1. Fm-3m TaN(100) on Fm-3m Xe(100): r2SCAN+rVV10 shortest film–substrate distance 3.49 Å, interface dipole barrier 0.688 eV